| Compound | Symmetry | Method | Spectral position of the reflectivity minimum [nm] | Reflectance R(λ_dip) [%] |
|---|---|---|---|---|
| La4PTe3 | I4/mmm, #139 | r2SCAN+rVV10 | 710 | 11 |
| CaLaPdSi3 | Fmmm, #69 | r²SCAN | 720 | 43 |
| BaYBr4 | C2/c, #15 | r2SCAN+rVV10 | 560 | 8 |
| Bi2InO6 | P321 | r²SCAN | 540 | 15 |
| Y4NiAg | F-43m | r²SCAN | 670 | 52 |
| Zr5Sb | Cmmm, #65 | r²SCAN | 600 | 50 |
| Ca2RuZn3 | R-3m | r²SCAN | 620 | 57 |
| Ti2TaNi9 | P4/mmm, #123 | r²SCAN | 530 | 61 |
| La2NiPdZn4 | Amm2 | r²SCAN | 700 | 52 |
| TaRhCu | Imm2 | r²SCAN | 550 | 50 |
| TiCrPt6 | P4/mmm | r²SCAN | 560 | 59 |
| YInSn | P3m1, #156 | r²SCAN | 580 | 47 |